Simulation summary

| crystal | symmetry | method | mean phonon frequency (Ba) [cm-1] | mean phonon frequency (P) [cm-1] | mean phonon frequency (O) [cm-1] |
|---|---|---|---|---|---|
| Ba<sub>5</sub>P<sub>2</sub>O<sub>2</sub> | Ima2 | r2SCAN+rVV10 | 85 | 171 | 269 |